Computed values

With r²SCAN+rVV10, we obtain for the (10-17) surface plane of Ba2BN2Br (space group No. 166) a specific surface energy of 0.5 J m⁻². With r²SCAN, we obtain for the (10-13) surface plane of MgScCBr (space group No. 186) (remark: perhaps lowered by a distortion) a specific surface energy of 1.0 J m⁻². With r²SCAN, we obtain for the (10-10) surface of YRu3B2 (space group P6/mmm) a specific surface energy of 2.4 J m⁻². With r²SCAN, we obtain for the (10-1) surface plane of TaSb2 (tantalum diantimonide) (space group No. 12) (outermost layer Sb, subsurface Sb and Ta) a specific surface energy of 0.9 J m⁻². Calculations on the (010) surface of YHf5N6 (space group C2/m) (14.5 Å film) with vdW-DF-cx (remark: doubtful: it includes the strain energy of another functional's geometry) yield a specific surface energy of 3.5 J m⁻². With r²SCAN, we obtain for the (110) surface plane of BaNpO2(PO4)·H2O (space group No. 14) (outermost layer OH (out of BaO2PH), subsurface H, H (out of NpO3H), O, OH (out of O2H), O (out of BaO), BaO (out of BaO3H), NpO3 (out of NpO3H), Np, P, BaOP (out of BaO2PH) and O) a specific surface energy of 0.6 J m⁻². Calculations on the (113) surface of Cu2SCl (space group P-4m2) with r²SCAN yield a specific surface energy of 0.4 J m⁻². With r²SCAN+rVV10, we obtain for the (131) surface plane of NiFe5 (space group No. 65) a specific surface energy of 2.7 J m⁻². Calculations on the (114) surface plane of Co4Mn3Ge (space group No. 139) with r²SCAN yield a specific surface energy of 2.2 J m⁻². With r²SCAN, we obtain for the (011) surface plane of PbAg2S3 (space group No. 14) a specific surface energy of 0.1 J m⁻². Calculations on the (113) surface plane of LaSi2 (lanthanum disilicide) (space group No. 131) with r²SCAN yield a specific surface energy of 0.8 J m⁻². Calculations on the (010) surface of Ba2FeSbS5 (space group Pnma) (ending in Ba over S) with r²SCAN+rVV10 yield a specific surface energy of 0.5 J m⁻². With r²SCAN, we obtain for the (001) surface plane of PtPu (space group No. 63) (outermost layer PtPu, subsurface PtPu) a specific surface energy of 1.3 J m⁻². Calculations on the (20-1) surface plane of PbNaRbO3 (space group No. 15) with r²SCAN yield a specific surface energy of 0.6 J m⁻². With r²SCAN, we obtain for the (110) surface of Ca5Au2 (space group C2/c) (ending in Ca over Au) a specific surface energy of 0.7 J m⁻². Calculations on the (0001) surface plane of α-VCuO3 with r²SCAN yield a specific surface energy of 0.5 J m⁻². Calculations on the (120) surface plane of Ag3PS4 (silver orthothiophosphate) (space group No. 31) with r²SCAN yield a specific surface energy of 0.2 J m⁻². With PET-OMat-S (machine-learned potential), we obtain for the (110) surface of TiFe3Al2 (space group P4/mmm) (12.2 Å film) a specific surface energy of 2.1 J m⁻². With r²SCAN+U, we obtain for the (10-10) surface plane of 2H-silver cobaltite (outermost layer AgO2, subsurface 2 Co) a specific surface energy of 1.3 J m⁻². With r²SCAN, we obtain for the (221) surface plane of Pt6CaO8 (space group No. 200) a specific surface energy of 1.8 J m⁻². Calculations on the (110) surface plane of Co4Sc4Ge7 (space group No. 139) with r²SCAN yield a specific surface energy of 1.6 J m⁻². With r²SCAN, we obtain for the (010) surface plane of kullerudite (nickel diselenide) (outermost layer Se, subsurface Ni) a specific surface energy of 0.5 J m⁻². Calculations on the (101) surface plane of In4LaBa4KO12 (space group No. 65) with r²SCAN yield a specific surface energy of 0.9 J m⁻². With r²SCAN, we obtain for the (10-11) surface plane of Ca5P3H (space group No. 193) (outermost layer half a plane of Ca2H, subsurface P) a specific surface energy of 0.8 J m⁻².